r²SCAN+rVV10 predicts that In15Bi4Sb in P4/mmm has an absorptive part of the interband relative permittivity at 3 eV of 11 and an absorptive part of the interband relative permittivity at 5 eV of 1.9.